CoW2Cl10 [Cc]; r2SCAN+U+rVV10; elastic constant C11: 36.1 GPa; elastic constant C12: 11.7 GPa; elastic constant C13: 5.6 GPa; elastic constant C22: 55.9 GPa; elastic constant C23: 6.6 GPa; elastic constant C33: 25.9 GPa
Na₄Ni₇(PO₄)₆ [Cm]; r2SCAN+U; elastic constant C11: 181 GPa; elastic constant C12: 58.3 GPa; elastic constant C13: 37.6 GPa; elastic constant C22: 163 GPa; elastic constant C23: 44.5 GPa; elastic constant C33: 183 GPa
CaCuSbTe₃ [P2₁/m]; r2SCAN+rVV10; elastic constant C44: 15.6 GPa; elastic constant C55: 17.9 GPa; elastic constant C66: 32.3 GPa; elastic constant C15: -1.4 GPa; elastic constant C25: -1.1 GPa; elastic constant C35: -2.4 GPa
Sr6AlMo3O14 [C2]; r2SCAN+U; elastic constant C11: 239 GPa; elastic constant C12: 104 GPa; elastic constant C13: 88.9 GPa; elastic constant C22: 254 GPa; elastic constant C23: 102 GPa; elastic constant C33: 242 GPa
SrAu₃In₄ [P4/mmm]; r2SCAN; elastic constant C11: 99.1 GPa; elastic constant C12: 44.8 GPa; elastic constant C13: 60.9 GPa; elastic constant C33: 101 GPa; elastic constant C44: 24.6 GPa; elastic constant C66: 21.0 GPa
BaAg₂F₄ [I4₁/a]; r2SCAN; elastic constant C11: 52.0 GPa; elastic constant C12: 28.7 GPa; elastic constant C13: 36.5 GPa; elastic constant C33: 65.4 GPa; elastic constant C44: 10.6 GPa; elastic constant C66: 6.9 GPa
Ca₄Au₃Si [Pmm2]; r2SCAN; elastic constant C11: 51.4 GPa; elastic constant C12: 44.1 GPa; elastic constant C13: 40.1 GPa; elastic constant C22: 91.8 GPa; elastic constant C23: 40.7 GPa; elastic constant C33: 88.9 GPa
nickelphosphide (Ni₃P); r2SCAN; elastic constant C16: -3.0 GPa